formula, symmetry, method, dimensionless Fröhlich hole–LO-phonon coupling strength, electron polaron coupling constant α
ordered In0.25Al0.75As, P-43m, r2SCAN meta-GGA, 0.34, 0.32
YAl3N4, Cm, r2SCAN meta-GGA, 2.6, 0.67
ordered Mg0.5Zn0.5Te, I-42d, r2SCAN meta-GGA, 0.82, 0.40